DFT results

Q: What does optPBE-vdW give for HfCuNi (I4mm)?
A: The conventional cell volume is 89.16 Å³, the number of atoms in the cell is 6 and the volume per atom is 14.86 Å³.

Q: What does HISS give for TiTaGaC (P-3m1)?
A: The unit cell volume is 109.2 Å³ and the number of atoms in the cell is 8.

Q: What does DFT-PBE give for LaAuTe (P-62m)?
A: The volume of the conventional unit cell is 263.3 Å³, the number of formula units Z is 3 and the volume per atom is 29.26 Å³.

Q: What does DFT-r2SCAN give for Ni2Ga (Pnma)?
A: The cell volume V is 136.4 Å³, the number of formula units Z is 4 and the volume per atom is 11.37 Å³.

Q: What does PW91 give for WV3O8 (Pmmm)?
A: The cell volume is 125.2 Å³ and the number of formula units Z is 1.

Task: estimate the WC result for alpha-quartz GeO2 (P3221).
Answer: cell volume 119.3 Å³, number of atoms in the cell 9 and volume per atom 13.25 Å³

Q: What does DFT-r2SCAN give for Ga3AlN4 (Cm)?
A: The volume of the conventional unit cell (16 atoms) is 178.1 Å³.

Q: What does DFT-r2SCAN give for KCdAlTe3 (C2/c)?
A: The unit cell volume is 3441 Å³ and the number of formula units Z is 16.